DFT (PBEsol) predicts that tetragonal Mg2ScIn (No. 123) has a volume of the conventional unit cell (4 atoms) of 86.00 Å³. MACE-MPA-0 (machine-learned potential) gives orthorhombic ordered InAl0.5Ga0.5NAs (No. 42) (remark: doubtful: it relaxed to a cell whose proportions differ from the given one's by over 8%) a cell volume V (32 atoms) of 595.0 Å³. r2SCAN meta-GGA predicts that monoclinic AuAlS2 (No. 15) has a unit cell volume of 303.3 Å³, a number of atoms in the cell of 16 and a volume per atom of 18.95 Å³. r2SCAN meta-GGA predicts that monoclinic Zr9Ga2C6 (No. 12) has a unit cell volume of 552.8 Å³ and a number of atoms in the cell of 34. DFT (PBEsol) predicts that cubic CaLaLiIn (No. 216) has a unit-cell volume (Z = 4) of 454.4 Å³. r²SCAN+SOC gives orthorhombic La2PtNiZn4 (No. 38) a volume of the conventional unit cell of 309.6 Å³ and a number of atoms in the cell of 16. DFT (PBE) gives CuTiO2 (R-3m) a unit cell volume (hexagonal axes, 12 atoms) of 138.0 Å³ and a volume per atom of 11.50 Å³. DFT (PBEsol) predicts that hexagonal LaAuSn (No. 186) has a conventional cell volume (6 atoms) of 151.5 Å³ and a volume per atom of 25.25 Å³. optB88-vdW gives B1 HfN a cell volume V of 93.68 Å³ and a number of atoms in the cell of 8. HSE06 hybrid DFT gives VRh5 (Amm2) a unit cell volume of 159.6 Å³, a number of atoms in the cell of 12 and a volume per atom of 13.30 Å³. r2SCAN meta-GGA predicts that monoclinic Hf2Ti2S7Se (No. 8) has a unit-cell volume of 522.1 Å³ and a number of formula units Z of 2. WC predicts that hexagonal CuPt (No. 187) has a unit cell volume (Z = 1) of 27.10 Å³ and a volume per atom of 13.55 Å³. r2SCAN meta-GGA predicts that quaternary Heusler MnFeCoGa has a cell volume (16 atoms) of 194.1 Å³. r2SCAN meta-GGA gives rhombohedral Cs3(PF6)2I (No. 167) a volume of the conventional unit cell (hexagonal axes, 108 atoms) of 2353 Å³. PET-OMAD-S (machine-learned potential) predicts that CdMg3S3Se (Pmm2) has a volume of the unit cell of 191.4 Å³ and a number of formula units Z of 1. MACE-MPA-0 (machine-learned potential) gives trigonal Mg4Ta2Se9 (No. 165) a cell volume V of 712.0 Å³ and a number of formula units Z of 2. mBEEF gives tetragonal PtNi2Ga (No. 123) a unit-cell volume (Z = 1) of 48.94 Å³. r2SCAN meta-GGA predicts that orthorhombic Cu2BiScSe4 (No. 38) has a conventional cell volume (Z = 2) of 402.4 Å³ and a volume per atom of 25.15 Å³. DFT (PBE) gives CuAu-type In0.5Ga0.5As a conventional cell volume (4 atoms) of 107.0 Å³. r2SCAN meta-GGA gives beta-AgI (No. 186) a volume of the conventional unit cell (Z = 2) of 142.3 Å³. PET-MAD-S 1.6 (machine-learned potential) gives TaNbGa6 (C2/m) a cell volume V of 249.2 Å³ and a number of formula units Z of 2. r²SCAN+rVV10 predicts that tetragonal NH4InBr2 (No. 115) has a unit cell volume (8 atoms) of 124.0 Å³. r²SCAN+D4 gives Sb3AsS6 (Pmc21) a cell volume V of 484.2 Å³ and a number of atoms in the cell of 20. PET-OMat-S (machine-learned potential) predicts that rammelsbergite (NiAs2) (Pnnm) has a unit cell volume (6 atoms) of 99.38 Å³. PET-OMat-S+D3(BJ) (machine-learned potential) gives SrAgSbSe3 (P21/m) a cell volume V (Z = 2) of 306.6 Å³. r2SCAN meta-GGA gives rhombohedral TaCo (No. 166) a cell volume (hexagonal axes, 6 atoms) of 89.58 Å³. r2SCAN meta-GGA gives orthorhombic ordered In0.8Ga0.2Sb (No. 44) a cell volume V of 677.8 Å³ and a number of atoms in the cell of 20. r2SCAN meta-GGA predicts that YCoGeO5 (Pbam) has a conventional cell volume of 337.6 Å³ and a number of formula units Z of 4. r²SCAN+U+rVV10 predicts that trigonal TlCeVCl6 (No. 163) has a cell volume V of 544.7 Å³ and a number of formula units Z of 2. r²SCAN+rVV10 predicts that ScVSi (P4/nmm) has a cell volume V of 98.76 Å³ and a number of formula units Z of 2. MACE-MPA-0 (machine-learned potential) predicts that tetragonal ordered Ba0.5Ca0.5ZrO3 (No. 121) has a unit cell volume of 289.4 Å³ and a number of atoms in the cell of 20. r2SCAN meta-GGA predicts that Pd3MgCu2 (P-3m1) has a cell volume V (Z = 1) of 85.27 Å³.